Ba3NbP3O in Pnma, (011) surface, ending in BaP over BaP and NbO / r2SCAN+rVV10 / filled surface states above valence top: 0.42 eV / tensile surface stress averaged over directions: 0.0 N/m
MgIn₂O₄ in P4₁22, (0 0 1) slab, terminated by a half layer of In over O, MgInO₃, In, MgInO₃, O, In and MgInO₄ / r2SCAN / filled surface states above valence top: 0.77 eV / tensile surface stress averaged over directions: 1.0 N/m
orthorhombic MgSiN₂, (1 0 0) slab, terminated by N over MgSi, N and N / r2SCAN / filled surface states above valence top: 0.77 eV / empty surface states below conduction bottom: 1.28 eV / tensile surface stress averaged over directions: -0.6 N/m
frankdicksonite (BaF₂), (3 3 1) slab, terminated by F over Ba / r2SCAN / filled surface states above valence top: 0.27 eV / tensile surface stress averaged over directions: 0.4 N/m
KNiPO4·H2O in Pmn21, (010) surface, ending in K over O / r2SCAN+U / filled surface states above valence top: 0.19 eV / tensile surface stress averaged over directions: 0.5 N/m
titanite-type CaGe2O5 in C2/c, (100) surface, ending in O over O and CaGe2O / r2SCAN / filled surface states above valence top: 0.31 eV / empty surface states below conduction bottom: 0.15 eV / tensile surface stress averaged over directions: 2.4 N/m
CuC₄N₂H₄Cl₂ in C2/m, (0 0 1) slab, terminated by Cl over 2 H / r2SCAN+rVV10 / filled surface states above valence top: 0.29 eV / tensile surface stress averaged over directions: 0.1 N/m
MgS2O7 in P-1, (101) surface, ending in 2 O over SO2 / r2SCAN / filled surface states above valence top: 0.48 eV / tensile surface stress averaged over directions: 0.6 N/m
CaV₂O₄ in P2₁/c, (0 1 0) slab, terminated by O over O and Ca / r2SCAN+U / filled surface states above valence top: 0.64 eV / empty surface states below conduction bottom: 0.20 eV / tensile surface stress averaged over directions: 0.2 N/m
CsC2O2 in C2/m, (100) surface, ending in Cs over 2 O / r2SCAN / filled surface states above valence top: 0.13 eV / tensile surface stress averaged over directions: 0.3 N/m
TaVO₄ in I4₁md, (1 0 0) slab, terminated by O over TaVO₂ / r2SCAN+U / filled surface states above valence top: 0.58 eV / tensile surface stress averaged over directions: 1.0 N/m
CuH in P6₃mc, (213̄0) slab, terminated by CuH over CuH / r2SCAN / filled surface states above valence top: 0.12 eV / tensile surface stress averaged over directions: 0.3 N/m